With r²SCAN+U, we obtain for triclinic Co2Mn3Fe(PO4)6 [P1] a number of electrons in occupied 3p states per P atom of 1.0, a barycentre of the filled part of the P 3p band referenced to the valence band edge E_v of -6.07 eV, a number of electrons in occupied 2p states per O atom of 5.1 and a barycentre of the filled part of the O 2p band referenced to the valence band edge E_v of -3.90 eV.
Calculations on tetragonal Sc4HfRu5 [P4/mmm] with r2SCAN yield a number of electrons in occupied 3d states per Sc atom of 1.8, a centroid of the occupied Sc 3d PDOS (E_F = 0) of -1.79 eV, a number of electrons in occupied 5d states per Hf atom of 2.9, a centroid of the occupied Hf 5d PDOS (E_F = 0) of -2.47 eV, a number of electrons in occupied 4d states per Ru atom of 7.5 and a centroid of the occupied Ru 4d PDOS (E_F = 0) of -1.75 eV.